Computed values

Compound	Space group	Theory	Result
Mg₇Cu₂Ga₂	C2/m	DFT-r2SCAN	density of states at the Fermi level 0.33 per eV per atom
CoMn₂O₆	C2/m	r2SCAN with spin–orbit coupling	orbital moment of Co with magnetisation in the [1 0 −0.02] direction 0.024 Bohr magnetons; orbital moment of Mn with magnetisation in the [1 0 −0.02] direction -0.015 Bohr magnetons; orbital moment of Co with magnetisation in the [0.16 0 1] direction 0.057 Bohr magnetons; orbital moment of Mn with magnetisation in the [0.16 0 1] direction -0.015 Bohr magnetons